First-principles data

Crystal, Space group, System, Method, Result, experimental value
ZrGeO₃, "R-3, no. 148", -, DFT-HSE06, calculated minimum direct band gap 3.66 eV, -
GdInI₆, "C2, no. 5", -, r2SCAN+rVV10, E_form -1.09 eV atom⁻¹, -
YCoSi₂, "Cmcm, no. 63", -, DFT-r2SCAN, F_vib(50 K) 43 meV/atom; F_vib(100 K) 41 meV/atom; F_vib(200 K) 28 meV/atom; F_vib(298 K) 5 meV/atom; F_vib(600 K) -105 meV/atom; F_vib(1000 K) -310 meV/atom, -
Mn₂GeBr₆, "C2/m, no. 12", "2D form, thickness of 2 layers", vdW-DF-C09, electron band mass 1.44 mₑ, -
NaAlSe₂, "I-42d, no. 122", +0.8% axial strain in the [110] direction, PET-OMat-S+D3(BJ) (machine-learned potential), energy relative to the unstrained structure -0.055 meV/atom; uniaxial stress σ (positive in tension) -0.184 GPa, -
Fr₃AmF₈, "I4/mmm, no. 139", -, r2SCAN shifted to the HSE06 gap, "n(E ⊥ c) at 589 nm 1.69; n (E ∥ c, λ = 589 nm) 1.71", -
Na₂In₂GeSe₆, "Cc, no. 9", -, DFT-PBE, E_form -0.69 eV atom⁻¹, -
KRhF4, P21/c, -, DFT-r2SCAN, mean atomic volume 14.2 Å^3/atom, -
HfZrO₄ (HZO), "Cmmm, no. 65", conduction electrons, HSE06 + spin-orbit coupling, S at carrier concentration 1e+18 cm⁻³ and T = 300 K -600 uV/K; S at carrier concentration 1e+19 cm⁻³ and T = 300 K -403 uV/K; S at carrier concentration 1e+20 cm⁻³ and T = 300 K -215 uV/K; S at carrier concentration 1e+21 cm⁻³ and T = 300 K -71 uV/K, -
RhCo₄Al₅, "P4/mmm, no. 123", "substitutional Ni on the Rh site, 1 out of 4", PBEsol+DMFT, highest long-lived on-site d-electron moment in the paramagnetic (PM) phase 0.233 μB; largest unscreened (instantaneous) d-shell local moment 1.330 μB, -
ZnSiCl6, R-3, -, DFT-HSE06, calculated Eg (direct) 3.718 eV, -
RbAsCl₄, "C2, no. 5", -, DFT-PBEsol, mean high-frequency relative permittivity 3.021; mean long-wavelength refractive index 1.738, -
EuCuOSe(102) surface, "P4/nmm, no. 129", terminated by CuO over Se, DFT-r2SCAN, isotropic surface stress f (tensile positive) 0.9 N/m, -
GdTe₂ (gadolinium ditelluride), "P4/nmm, no. 129", -, DFT-HSE06, degree of spin polarisation around EF 12.71 %; highest spin moment of any atom 6.892 μB, -
monoclinic sodium carbonate(001) surface, -, "terminated by a half layer of Na over O, from the bulk band edges", DFT-HSE06, conduction band minimum below the vacuum level -1.06 eV, -
Zr2Pt2AlBi, I-42d, -, DFT-r2SCAN, calculated VBM–CBM gap 1.10 eV, -
La₃Hf, "I4/mmm, no. 139", -, DFT-r2SCAN, ε2 at 3 eV excluding the intraband (Drude) term 10; ε2 at 5 eV excluding the intraband (Drude) term 4.2, -
low tridymite (silica), "Cc, no. 9", -, DFT-r2SCAN, hydrostatic pressure coefficient of the energy gap 122 meV/GPa; calculated V(dE_g/dV) -2.24 eV; calculated volume deformation potential of the minimum direct band gap -2.24 eV; incompressibility K 18.3 GPa, SiO2 (phase not stated): bulk modulus 38 GPa (silica)
YbTc₂O₈, "P-3m1, no. 164", -, r2SCAN+rVV10, Yb 5d electron count per atom (filled states) 0.9; mean energy of the filled ytterbium 5d states measured from the Fermi level -6.07 eV; Yb 4f electron count per atom (filled states) 13.5; mean energy of the filled ytterbium 4f states measured from the Fermi level -0.74 eV; Tc 4d electron count per atom (filled states) 4.2; mean energy of the filled technetium 4d states measured from the Fermi level -7.46 eV, -
orthorhombic gadolinium indate, -, -, DFT-r2SCAN, elastic stiffness constant C11 310 GPa; elastic stiffness constant C12 133 GPa; elastic stiffness constant C13 132 GPa; elastic stiffness constant C22 193 GPa; elastic stiffness constant C23 116 GPa; elastic stiffness constant C33 259 GPa, -
FeRhO₃, "Pna2₁, no. 33", -, r2SCAN+U, mean atomic volume 10.0 Å^3/atom, -
Ag₂Au, "I4/mmm, no. 139", -, DFT-r2SCAN, optical reflectivity R at 450 nm 57 %; optical reflectivity R at 550 nm 93 %; optical reflectivity R at 633 nm 95 %; optical reflectivity R at 650 nm 95 %, -
La₁₂AgBiMg₅Pt₅O₃₆, "P-1, no. 2", -, HSEsol, bandgap calculated with spin–orbit coupling (SOC) 2.93 eV; density 8.07 g/cm3; decomposition energy (negative if stable) 30 meV/atom, -
Bi₂GaSe₄Cl, "C2/m, no. 12", -, r2SCAN+rVV10, average Bader volume of Bi 23.2 Å^3; average Bader volume of Ga 12.4 Å^3; average Bader volume of Se 28.5 Å^3; average Bader volume of Cl 28.4 Å^3, -
C₅H₅BrCuN₃O₂, "P2₁/c, no. 14", -, DFT-HSE06, calculated VBM–CBM gap 1.73 eV, -
RaUO₄, "Pbcm, no. 57", -, DFT-r2SCAN, nearest-neighbour bond length d(U–O) 1.91 Å; nearest-neighbour bond length d(Ra–O) 2.80 Å, -
NaCa₂Si₃O₈(OH), "P-1, no. 2", Si self-interstitial, r2SCAN with HSE06 band edges, charge-state transition level (4+/2+) referenced to the VBM 3.00 eV; charge-state transition level (4+/2+) under the CBM 3.76 eV; charge-state transition level (2+/+) referenced to the VBM 4.56 eV; charge-state transition level (2+/+) under the CBM 2.20 eV; charge-state transition level (+/0) referenced to the VBM 4.57 eV; charge-state transition level (+/0) under the CBM 2.19 eV, -
V₂MnNiIr₂Al₂, "P-4m2, no. 115", -, DFT-r2SCAN, ε2 at 0.5 eV excluding the intraband (Drude) term 74; ε2 at 0.75 eV excluding the intraband (Drude) term 45; ε2 at 1 eV excluding the intraband (Drude) term 29; ε2 at 1.25 eV excluding the intraband (Drude) term 20; ε2 at 1.5 eV excluding the intraband (Drude) term 21; ε2 at 2 eV excluding the intraband (Drude) term 19, -
Pb2CdSnSe4, R3m, "+1.6% uniaxial strain along [0001], other dimensions held", DFT-r2SCAN, energy relative to the unstrained structure 1.506 meV/atom; uniaxial stress σ (positive in tension) 1.026 GPa, -
SrPdGe₂, "R-3m, no. 166", -, DFT-r2SCAN, Bader partial charge averaged over Sr sites 1.38 e; Bader partial charge averaged over Pd sites -0.71 e; Bader partial charge averaged over Ge sites -0.33 e, -
PbBiBr5, P21/m, -, r2SCAN+rVV10, Pb 6s electron count per atom (filled states) 2.0; centroid of the occupied Pb 6s PDOS (E_VBM = 0) -6.17 eV; Pb 6p electron count per atom (filled states) 1.4; Bi 6s electron count per atom (filled states) 2.0; centroid of the occupied Bi 6s PDOS (E_VBM = 0) -9.57 eV; Bi 6p electron count per atom (filled states) 2.0, -
LaFeIrO₆, "P312, no. 149", -, r2SCAN+U, nearest-neighbour bond length d(Ir–O) 1.93 Å; nearest-neighbour bond length d(Fe–O) 2.01 Å; nearest-neighbour bond length d(La–O) 2.44 Å, -